Q: What does r²SCAN+U give for Li₂NiO₃ (C2/m, No. 12)?
A: The κ_l,avg (300 K, isotopically pure, BTE, r²SCAN+U) is 12.63 W/mK.